Zn0.933Sn0.067S (space group F-43m, cubic), statistically disordered mixed crystal
functional: DFT-r2SCAN
remark: The cell didn't keep the structure that is given, since its atoms moved up to 1.4 Å from their sites and the atoms of one kind of site moved 0.31 Å together, so its values are those of a distorted form
E_mix: 19.1 meV atom⁻¹
solid-solution interaction parameter W: 0.613 eV per shared site
theoretical density: 4.17 g/cm3
relative volume of mixing ΔV_mix/V_Vegard: -1.2 %

Fe0.75Mn0.25B4 (space group Pnnm, orthorhombic), statistically disordered mixed crystal
functional: DFT-r2SCAN
E_mix: 3.1 meV atom⁻¹
solid-solution interaction parameter W: 0.084 eV per shared site
net magnetic spin moment μ_spin: 0.04 μ_B/atom
theoretical density: 4.60 g/cm3
relative volume of mixing ΔV_mix/V_Vegard: 0.1 %